Calculations on the (0 0 1) surface of scandium thiophosphate (ScPS4) [#2] (top layer S, then S and S) with r2SCAN+rVV10 yield a cleavage energy of 16.1 meV/Å^2 and a direction-averaged surface stress (tensile positive) of 0.0 N/m.